Calculated properties

According to r²SCAN+rVV10, tetragonal Ba2Sc2P2O in I4/mmm, No. 139 (remark: metallic, and in good metals electrons carry most of the heat) has an electronic thermal conductivity at 300 K from the Wiedemann–Franz law (PBEsol) of 11 W/m-K, a B/G ratio of 1.45, a longitudinal acoustic velocity of 4.19 km/s, a transverse wave speed c_T of 2.51 km/s, an average acoustic velocity of 2.78 km/s, a Debye temperature θ_D of 276 K and a κ_L,min of 0.57 W/m-K.

According to r2SCAN, tetragonal Y4Pd3Ga16(111) in P4/mmm, No. 123 has an electron work function of 3.93 eV.

At the r²SCAN+U level, triclinic Li2Mn3O7 in P-1, No. 2 shows a Θ_CW of 70 K.

According to r²SCAN+rVV10, P42/mnm RuO2(101) on P21/c ZrO2(110) (remark: this method failed a lab check: work of separation) has a work of separation (WoS) of 1.37 J/m².

According to r²SCAN+rVV10, RbHg2UCl6 in P-3m1 has a magnitude of the Cl quadrupole coupling constant of 9.10 MHz and a highest nuclear quadrupole resonance frequency of chlorine of 4.58 MHz.

At the r2SCAN level, rhombohedral YGaO3 in R-3, No. 148 shows a rigidity modulus of 59 GPa and a modulus of elasticity of 158 GPa.

At the r2SCAN level, NbO2F in P212121 shows an energy above hull (E_hull) of 47 meV/atom, a cohesive energy of 6.30 eV/atom and a crystallographic density D_x of 4.62 g/cc. Experiment gives NbO2F (Pm-3m) a density of 4 g/cm³.

According to HSE06, triclinic La17Sc6SbO36 in P1, No. 1 has a volume per atom of 16.4 Å3/atom.

At the r²SCAN+rVV10 level, monoclinic Tl3Pb2BiSe6 in C2/m, No. 12 shows an ε_2^inter(0.5 eV) of 16, an ε_2^inter(0.75 eV) of 7.7, an ε_2^inter(1 eV) of 2.9, an ε_2^inter(1.25 eV) of 3.9, an ε_2^inter(1.5 eV) of 18 and an ε_2^inter(2 eV) of 8.4.

At the r2SCAN level, the 121Sb Mössbauer spectrum of tetragonal La2MnIr3Sb4 in P-4m2, No. 115 shows an average Mössbauer isomer shift (IS) referenced to InSb of 2.17 mm/s.

According to r²SCAN+rVV10, Ag2CdGeTe3Se in Cm has a net magnetization of 0.00 μB per atom.

According to r²SCAN with HSE06 band edges, a Zr-on-K antisite in rhombohedral K2Zr(BO3)2 in R-3m, No. 166 (growth conditions giving the lowest defect formation energy) has an E_form at the VBM (q = +3) of -5.19 eV, an E_form at the VBM (q = +2) of -2.63 eV, an E_form at the VBM (q = +1) of 0.85 eV, an E_form at the VBM (q = 0) of 5.07 eV and an E_form at the VBM (q = -1) of 9.97 eV.

At the r²SCAN+rVV10 level, tetragonal SrAl2Te4 in I4/m, No. 87 shows a nearest-neighbour bond length d(Al–Te) of 2.63 Å and a nearest-neighbour bond length d(Sr–Te) of 3.35 Å.

At the r2SCAN level, monoclinic Zr4Ta2Al3C3 in C2/c, No. 15 shows a nearest-neighbour bond length d(Ta–C) of 2.17 Å, a nearest-neighbour bond length d(Zr–C) of 2.30 Å and a nearest-neighbour spacing d(Al–Al) of 2.83 Å.

According to r²SCAN with HSE06 band edges, Cl on O's site in MgNb2O6 in Pbcn (site 8d at 0.08 0.12 0.59) (remark: further charges may be stable) has a zero-phonon energy for hole capture at a centre of charge 0 of 3.81 eV, a Franck–Condon shift for hole capture at charge 0 of 0.95 eV, a mean energy of the phonons coupled to hole capture by a centre of charge 0 of 72 meV, a lower limit of the Huang-Rhys parameter for hole capture at q = 0 of 13.2, a classical hole capture barrier (q = 0) of 2.17 eV and an emission peak energy for radiative hole capture in charge state 0 of 2.86 eV.

At the r2SCAN level, monoclinic LaYO2(O2) in Cm, No. 8 shows a highest polar LO phonon frequency of 856 cm⁻¹.

According to r²SCAN+rVV10, amorphous Si59B41 oxide (remark: a learned potential made the glass; the cells have voids) has a P-wave velocity V_P of 4.87 km/s and a transverse sound velocity v_t of 2.93 km/s.

At the r²SCAN with spin–orbit coupling level, electrons in h-MgO in P63/mmc, No. 194 shows a Seebeck coefficient (1e+18 cm⁻³ doping, 300 K) of -368 μV K⁻¹, a Seebeck coefficient (1e+19 cm⁻³ doping, 300 K) of -181 μV K⁻¹ and a Seebeck coefficient (1e+20 cm⁻³ doping, 300 K) of -53 μV K⁻¹.

At the r²SCAN with spin–orbit coupling level, holes in reidite (ZrSiO4) in I41/a, No. 88 shows a Seebeck coefficient (1e+18 cm⁻³ doping, 600 K) of 802 μV K⁻¹, a Seebeck coefficient (1e+19 cm⁻³ doping, 600 K) of 604 μV K⁻¹, a Seebeck coefficient (1e+20 cm⁻³ doping, 600 K) of 406 μV K⁻¹ and a Seebeck coefficient (1e+21 cm⁻³ doping, 600 K) of 216 μV K⁻¹.

According to HSE06, monoclinic C8H16Au2N8Zn in C2/m, No. 12 has a calculated minimum vertical gap between the valence and conduction bands of 2.71 eV, a calculated band gap in the presence of spin-orbit coupling of 2.52 eV and a calculated minimum vertical band gap in the presence of SOC of 2.52 eV.

According to r²SCAN+rVV10 with HSE06 band edges, P4/nmm SnO(001) on P21/m ZrS3(001) has a valence band offset E_v(SnO) − E_v(ZrS3) of 1.64 eV and a conduction band offset E_c(SnO) − E_c(ZrS3) of -0.09 eV.

According to r2SCAN, tetragonal AgGa2AsSe2(100) in I-4m2, No. 119 (8.0 Å thick film) has a surface electron affinity of 4.54 eV.

At the r2SCAN level, zircon-type DyVO4 (remark: 4f levels left out) shows an energy above hull (E_hull) of 0.0 meV/atom and a crystallographic density D_x of 5.79 g/cc.

At the r²SCAN+U level, TlHg2UI6 in R-3 shows an average electron effective mass of 3.80 m0.